Calculated properties

Task: estimate the r2SCAN result for LaPdPt2Ga2 (P-3m1).
Answer: bare plasma frequency ω_pl 4.76 eV, root-mean-square Fermi velocity 6.54 ×10⁵ m/s, ρ·λ 16.2 ×10⁻¹⁶ Ω m², min. plasma freq. 2.88 eV, largest principal plasma frequency 5.47 eV and ρ × λ (best axis) 12.6 ×10⁻¹⁶ Ω m²

Q: What does r2SCAN give for Y2Pt4In3Si (P-4m2)?
A: The bare plasma frequency ω_pl is 3.93 eV, the root-mean-square Fermi velocity is 6.06 ×10⁵ m/s, the ρ·λ is 19.9 ×10⁻¹⁶ Ω m², the min. plasma freq. is 2.22 eV, the largest principal plasma frequency is 4.55 eV and the ρ × λ (best axis) is 14.8 ×10⁻¹⁶ Ω m².

Q: What does r2SCAN give for Sc5CP2 (Pbam)?
A: The bare plasma frequency ω_pl is 2.19 eV, the root-mean-square Fermi velocity is 2.36 ×10⁵ m/s, the ρ·λ is 26.1 ×10⁻¹⁶ Ω m², the min. plasma freq. is 1.56 eV, the largest principal plasma frequency is 2.81 eV and the ρ × λ (best axis) is 17.0 ×10⁻¹⁶ Ω m².

Q: What does r²SCAN+rVV10 give for La5In2Te2 (Cmce)?
A: The bare plasma frequency ω_pl is 1.37 eV, the root-mean-square Fermi velocity is 1.83 ×10⁵ m/s, the ρ·λ is 52.2 ×10⁻¹⁶ Ω m², the min. plasma freq. is 1.36 eV, the largest principal plasma frequency is 1.39 eV and the ρ × λ (best axis) is 48.9 ×10⁻¹⁶ Ω m².